r²SCAN+U run on Li6Mn3O2F8 [Pm] finished: ΔE_f = -2.82 eV/atom
r²SCAN run on AgAl3 [I4/mmm, tetragonal] finished: K_0 = 94 GPa
r²SCAN+rVV10 run on SrHgBiSb [I4/mmm, tetragonal] finished: ΔE_f = -0.56 eV/atom
r²SCAN run on Be3(BO3)F3 [Cmc2_1, orthorhombic] finished: volume per atom = 12.9 A^3/atom
r²SCAN run on Nb6AlTe [Pm-3, cubic] finished: r2SCAN electron-phonon resistivity at 300 K in the lowest-resistivity direction = 189.02 μΩ-cm, resistivity anisotropy ρ_max/ρ_min (r2SCAN) = 1, electrical resistivity due to phonon scattering at 77 K, calculated with Ziman's formula and the r2SCAN functional = 26.94 μΩ-cm, phonon-limited (1/ρ)(dρ/dT) at T = 300 K from r2SCAN = 0.366 % per K, electron transport lifetime τ_tr at 300 K (Drude model, r2SCAN) = 3.0 fs, intraband plasma energy at the r2SCAN level = 2.94 eV
an independent-particle absorption spectrum (r²SCAN, shifted to HSE06's gap) run on CsKTeO3 [P-3m1, trigonal] finished: ε_∞ (IPA) = 3.04, Abbe coefficient = 29.9, polarization-dependent absorption edge shift = 0.10 eV, optical absorption coefficient α at 240 nm = 23.77 per μm, calculated offset of the absorption edge above E_g = 0.16 eV
PET-OMat-S (machine-learned potential) run on Hf2MoTiN4 [I4/mmm] finished: ΔE_f = -1.40 eV/atom
GGA-PBEsol run on β-Sn, under biaxial strain of +1.5% in the (001) plane finished: bulk resistivity × MFP, basal plane = 7.783 10⁻¹⁶ Ω m², ρλ along the c-axis = 9.015 10⁻¹⁶ Ω m², strain energy = 3.989 meV per atom, mean in-plane stress σ_∥ (positive = tensile) = 1.533 GPa
GGA-PBE run on UCrB4 [P6/mmm, hexagonal] finished: crystallographic density D_x = 9.98 g cm⁻³, ΔE vs. competing phases = 89 meV per atom, cohesive energy (E_coh) = 6.40 eV/atom, electronic DOS g(E_F) = 0.72 per eV per atom
r²SCAN run on Ca2CoRhH6 [Fm-3m, cubic] finished: magnetic moment per atom = 0.03 Bohr magnetons per atom
PBEsol+SOC run on W7Nb [P-4m2, tetragonal] (remark: doubtful: it includes the strain energy of another functional's geometry) finished: ΔE_f = 0.09 eV/atom
r²SCAN+rVV10 run on InGe4SeI2 [P-3m1] finished: magnetic moment per atom = 0.00 Bohr magnetons per atom
a learned potential, at 300 K with vibrations, on a structure that the potential relaxed and DFT didn't run on La4AlSe3 [Pm-3m, cubic] finished: finite-temperature volume V at 300 K (MLIP, vibrations included) = 28.71 A^3/atom
LDA run on PtCu2 [I4/mmm, tetragonal] finished: near-Fermi-level density of states (DOS, window half-width ≈ 0.2 eV) = 0.363 states/eV per atom, mean Fermi speed = 8.013 10⁵ m/s
GGA-PBEsol run on ordered Cd0.25Zn0.75O [P-43m, cubic] finished: crystallographic density D_x = 6.058 g cm⁻³, mean nearest-neighbour (NN) spacing = 2.004 angstrom, lattice parameter a = 4.674 angstrom, average distance from the Cd site to its 4 nearest neighbors = 2.166 angstrom
phonons alone in r²SCAN, at 300 K run on Hf2PTe [P6_3/mmc, hexagonal] finished: electron MFP at 300 K = 6.9 nm
GGA-PBEsol run on InSn4 [Cmmm, orthorhombic], wavelength: 532, thickness: 10 finished: yellowness (b*) = -2, metric chroma (C*) = 2, integrated solar absorptance A_sol of an optically flat surface = 13 %, T_vis (daylight, 10 nm thick film) = 12 %, spectral width of the hyperbolic region = 0.00 eV, polarised reflectance contrast ΔR at 532 nm = 5 points
VASP (PBE+U) run on 400 nm thick Ga14In22N36 with a doping level of 1E17/cm³ and containing Sr-O centers finished: energy level above the valence-band maximum (VBM) = 0.3113 eV, log10 of the Shockley–Read–Hall lifetime = -7.63 s, open-circuit voltage = 0.992 V
HSE run on KTlSe2 [R-3m, rhombohedral] finished: calculated electronic band gap = 0.87 eV
GGA-PBEsol run on TlZrS2 [R-3m, rhombohedral] finished: calculated electronic band gap = 0.00 eV
GGA-PBE run on SrRh3B2 [P6/mmm, hexagonal] finished: ΔE_f = -0.54 eV/atom
r²SCAN run on D03 V3Ga finished: crystallographic density D_x = 6.62 g cm⁻³, ΔE vs. competing phases = -53 meV per atom, cohesive energy (E_coh) = 4.49 eV/atom; vs lab value: V3Ga (Pm-3n): density 6.64 g/cm³ (x-ray lattice parameters)
GGA-PBEsol run on EuBi3O4Br4 [P4mm, tetragonal] finished: f-electron excitation energy to the unoccupied bands in the Hubbard-I approximation = 8.6 eV
r²SCAN run on Cu2MoSe4 [I-42m, tetragonal] finished: crystallographic density D_x = 5.23 g cm⁻³, cohesive energy (E_coh) = 3.79 eV/atom
r²SCAN run on La2Hg3Zn [P6/mmm] finished: crystallographic density D_x = 10.15 g cm⁻³, ΔE vs. competing phases = -2 meV per atom, cohesive energy (E_coh) = 2.33 eV/atom, electronic DOS g(E_F) = 0.76 per eV per atom
r²SCAN+rVV10 run on GaSBr [P3m1, trigonal] finished: calculated smallest direct band-gap energy E_g,dir = 1.88 eV
r²SCAN run on BaC2O5 [P2/c] finished: magnetic moment per atom = 0.00 Bohr magnetons per atom
r²SCAN+rVV10 run on NaAlSe2 [Fdd2, orthorhombic] finished: minimum optical phonon frequency at q = 0 = 59 cm⁻¹, maximum phonon frequency ω_max at Γ (with NAC) = 431 cm⁻¹, average frequency of the IR-active modes = 126 cm⁻¹
rev-vdW-DF2 run on GeBi2Te4, atomically thin sheet, two stacked monolayers, same orientation, tellurium above deeper-lying tellurium finished: binding energy per unit area between the two layers = 0.330 J m⁻²
PBEsol, quasi-harmonic to first order run on Lu2ThS4 [P2/m, monoclinic] finished: orientationally averaged linear TEC α at T = 300 K (GGA-PBEsol) = 8.2 ×10⁻⁶ K⁻¹, average linear thermal expansion coefficient from 300 to 1000 K calculated with PBEsol = 8.9 ×10⁻⁶ K⁻¹, GGA-PBEsol mean Grüneisen coefficient at 300 K = 1.13
GGA-PBEsol run on WTeSe, atomically thin sheet finished: lowest zone-center optical phonon frequency (negative if imaginary) = 81.49 cm⁻¹
PW91 run on rock-salt NbC [Fm-3m, cubic], uniaxial strain ∥ [001]: +0.75% finished: near-Fermi-level density of states (DOS, window half-width ≈ 0.2 eV) = 0.366 states/eV per atom, mean Fermi speed = 8.090 10⁵ m/s